## Pt<sub>12</sub>RuMn<sub>3</sub> (P4/mmm, #123)
r²SCAN results
density of electronic states at ε<sub>F</sub>: 0.72 per eV per atom

## perovskite YGaO3 (Pnma)
r²SCAN results
ε<sub>inf</sub>: 4.20
ε<sub>ionic</sub>: 14.8
refractive index (RI): 2.05
birefringence: 0.031
below-gap reflectance: 0.118
α<sub>e</sub>: 6.76 Å³ per formula unit